First-principles data

- ZrTeSe4 (space group P2/m, monoclinic): r²SCAN+rVV10 (remark: without LO-TO splitting) highest optical phonon frequency at Γ 240 cm-1
- AmO2(IO3)2 (space group P21/c): r²SCAN+rVV10 computed energy gap 1.85 eV
- CoSbSe (space group P213), (110) surface, no spin: r²SCAN E_surf 1.22 J m⁻²
- Tl3Np2ZrS6 (space group C2/m): HSE computed lowest direct bandgap 0.37 eV
- Al2CO (space group R-3m), +1.5% biaxial strain in the (10-10) plane: r²SCAN frequency of the lowest Γ-point optical mode (negative values denote imaginary frequencies) 149.9 cm-1, Tr(κ_L)/3 at 300 K 11.20 W m-1 K-1, basal-plane (⊥ c) lattice thermal conductivity at T = 300 K 11.96 W m-1 K-1, κ_ph ∥ c at 300 K 9.668 W m-1 K-1, orientation-averaged phonon thermal conductivity at 300 K for isotopically pure material 11.21 W m-1 K-1
- FePdP(112) slab (space group Pnma, orthorhombic): r²SCAN vacuum work function 4.66 eV
- FeNi6Cu (space group P-6m2, hexagonal): r²SCAN average QTAIM atomic volume of Fe 10.2 Å³, average QTAIM atomic volume of Ni 11.0 Å³, average QTAIM atomic volume of Cu 10.5 Å³
- Sc3NbRu4 (space group I4/mmm, tetragonal): r²SCAN DOS(E_F) 0.39 per eV per atom
- Sc2RhGe (space group P21/m): r²SCAN volume 18.2 Å3/atom
- Ba2BiNbO6 (space group R-3, rhombohedral), hole transport: HSE06 + SOC Seebeck coefficient α for a doping density of 1e+18/cm³ at 300 K 485 μV/K, Seebeck coefficient α for a doping density of 1e+19/cm³ at 300 K 294 μV/K, Seebeck coefficient α for a doping density of 1e+20/cm³ at 300 K 128 μV/K, Seebeck coefficient α for a doping density of 1e+21/cm³ at 300 K 40 μV/K
- TaCN3 (space group P6_3/m, hexagonal): PET-MAD, harmonic, on a structure that the potential relaxed and DFT didn't minimum optical mode frequency at Γ from a machine-learning force field (MLFF, imaginary modes negative) 43 cm-1, ω_max(Γ) (MLIP, no LO-TO splitting) 1525 cm-1, phonon ω_min over cell-doubling q (ML potential, < 0 if imaginary) 24 cm-1, imaginary soft-mode frequency from an ML potential (most negative value, 0 if none) 0 cm-1, highest phonon wavenumber calculated with a machine-learning force field 1531 cm-1, average phonon frequency from a machine-learning interatomic potential 600 cm-1
- Sr2ZnGa3Ge4 (space group P-4m2, tetragonal): r²SCAN imaginary part of the interband dielectric function at 3 eV 20, imaginary part of the interband dielectric function at 5 eV 6.3